Calculated properties

Formula  Space group  Case  Functional  Remark  Result
defect chalcopyrite CdGa2Se4  I-4  at 600 K  r²SCAN+rVV10  -  κL along a 2.1 W/m-K; lattice thermal conductivity κl in the b direction 2.1 W/m-K; lattice thermal conductivity along the c axis 2.5 W/m-K
high-temperature hexagonal barium aluminum oxide  -  +5.4% shear strain between [1-100] and [0001]  DFT (PBEsol)  -  static dielectric constant ε0 12.2
tetragonal CuTiV2  P4mm  -  r2SCAN meta-GGA  -  principal component of the electric field gradient at the titanium site 1.21 ×10²¹ V/m²; electric field gradient asymmetry η at the titanium nucleus 0.00; magnitude of e²qQ/h at the Ti site 7.20 MHz; position of the highest-frequency peak in the titanium NQR spectrum 1.54 MHz; principal component of the electric field gradient at the copper site -2.60 ×10²¹ V/m²; electric field gradient asymmetry η at the copper nucleus 0.00
CuP2O6  C2/c  -  r2SCAN meta-GGA  -  paramagnetic Curie temperature θp -16 K
Mg6InSn  P4/mmm  -  r2SCAN meta-GGA  -  second-order elastic constant C11 82.7 GPa; second-order elastic constant C12 28.5 GPa; second-order elastic constant C13 27.2 GPa; second-order elastic constant C33 86.8 GPa; second-order elastic constant C44 24.1 GPa; second-order elastic constant C66 24.3 GPa
Ta2VO6  P42/mnm  S substituting for O (site 2 of 2), 1 in 24  r²SCAN+D3(BJ)  not the ground state  net μ_spin per cell 12 μB; largest on-site spin moment 2.249 μB
Ba3Sc2MoO9  P-3m1  -  r2SCAN meta-GGA  -  pressure coefficient of the band gap dE_g/dP -5.6 meV/GPa; computed ∂Eg/∂(ln V) 0.79 eV; computed volume deformation potential of the minimum direct band gap 1.36 eV; bulk modulus −V(∂P/∂V) 142 GPa
monoclinic B2Ni8Si  C2/m  -  r2SCAN meta-GGA  -  real dielectric function ε1(633 nm) -7.4; ε2 at 633 nm 17
monoclinic GeNiZr2  P21/m  -  DFT (PBEsol)  -  formation energy -0.71 eV atom⁻¹
NaPrTiO4  P4/nmm  -  r2SCAN meta-GGA  -  second-order elastic constant C11 224 GPa; second-order elastic constant C12 63.8 GPa; second-order elastic constant C13 98.7 GPa; second-order elastic constant C33 159 GPa; second-order elastic constant C44 52.7 GPa; second-order elastic constant C66 78.3 GPa
orthorhombic NaO8Ta3  Ibam  -  r2SCAN meta-GGA  -  F_vib including zero-point energy at 50 K 70 meV atom⁻¹; F_vib including zero-point energy at 100 K 68 meV atom⁻¹; F_vib including zero-point energy at 200 K 59 meV atom⁻¹; F_vib including zero-point energy at 298 K 42 meV atom⁻¹; F_vib including zero-point energy at 600 K -44 meV atom⁻¹; F_vib including zero-point energy at 1000 K -213 meV atom⁻¹
monoclinic terbium orthotantalate  C2/c  Tb antisite on the Ta site  r²SCAN with HSE06 band edges  further charges may be stable  PL FWHM (300 K, electron capture, initial charge -1) 0.63 eV
La2MnCuAs2O2  P-4m2  at 600 K  r2SCAN meta-GGA  -  median vg (heat carriers, highest-κ direction) 1.8 km/s; median lifetime of heat-carrying phonons along the direction of highest thermal conductivity 4.3 ps
Rb2ScPaSe4  P2/m  -  r²SCAN+rVV10  -  magnetic moment 0.00 μB per atom
monoclinic Ag2AuCsS2  C2/m  -  r²SCAN+rVV10 shifted to the HSE06 gap  -  absorption threshold for vertical transitions at α = 1 μm⁻¹ 3.15 eV; computed energy difference ΔE (absorption onset minus band gap) 0.58 eV; absorption threshold for vertical transitions at α = 10 μm⁻¹ 3.30 eV; direct optical absorption coefficient α at λ = 589 nm 0.00 per μm; photovoltaic efficiency limit of a 0.5 μm film from direct optical transitions 2.8 %
orthorhombic Cu3Se2TaTe2  Cmm2  -  r²SCAN+rVV10  -  K0 40 GPa